DFT-r2SCAN run on monoclinic Mg₃Zr₂TiN₆ (space group C2/m, monoclinic) finished: energy above the ground-state hull = 31 meV atom⁻¹, crystal binding energy relative to isolated atoms = 5.72 eV/atom, ρ_calc = 4.90 g cm⁻³
r²SCAN with HSE06 band edges run on CoSi₂ deposited on N-terminated diamond(001) (remark: this method failed its lab check) finished: φBn = 3.14 eV, φBp = 2.16 eV